Cu3VTe2Se2 (Cmm2), (010) surface, ending in half a plane of Cu over Se by r2SCAN => out-of-plane displacement of outer copper atoms (positive away from the slab centre) -0.36 Å
TmBi (Fm3̄m) by r2SCAN => electron-phonon resistivity at 300 K 26.0 μΩ cm
MgReC2 (P63/mmc) by r2SCAN => spin polarization of the current (negative for minority spin) 0.00 %, min. plasma freq. over all directions 3.63 eV, intraband plasma frequency maximised over crystal directions 4.27 eV, ρλ 11.3 10⁻¹⁶ Ω m², resistivity–mean free path product along the most favorable axis 10.1 10⁻¹⁶ Ω m², ρ0λ along the worst transport axis 14.6 10⁻¹⁶ Ω m²
Ti₆Mn₉Ga₂Si (C222₁) by r2SCAN => density 6.04 g/cm^3, atomization energy per atom 4.03 eV per atom, DOS at the Fermi level 0.55 per eV per atom
ZnSe, Asᵢ migration, +1 charge state by RPA+ on r2SCAN's orbitals (remark: this method missed its lab check) => activation energy for 3D migration 0.72 eV
Ba₄AsPO (Cmcm), free carriers (electrons) by HSE06 + spin-orbit coupling => peak thermoelectric power factor per relaxation time at 300 K 2.5 ×10¹⁰ W/(m K² s), peak thermoelectric power factor per relaxation time at 600 K 6.8 ×10¹⁰ W/(m K² s), peak thermoelectric power factor per relaxation time at 900 K 12 ×10¹⁰ W/(m K² s)
Y₂PtIn₈ (P4/mmm) by r2SCAN => shear modulus 30.2 GPa, elastic modulus 79.1 GPa, Poisson ratio (ν) 0.31, density 8.19 g/cm^3, bulk modulus 70.0 GPa, elastic anisotropy (universal index) 0.09
hexagonal Mo₂GaC(101̄0)/anti-K2NiF4-type Ca₄P₂O(001) Schottky contact by r2SCAN+rVV10 with HSE06 band edges (remark: this method failed a lab check: a barrier's change between two metals on one substrate) => Ec − EF at the interface 0.90 eV, EF − Ev at the interface 1.13 eV